formula & symmetry & functional & result \\
\hline
defect stannite zinc selenogallate & I4̄2m & r2SCAN meta-GGA & unit cell volume 336.6 Å³; number of atoms in the cell 14 \\
In₃Al₂P₅ (indium aluminum phosphide) & Imm2 & GFN1-xTB (tight binding) & unit cell volume 485.0 Å³; number of formula units Z 2 \\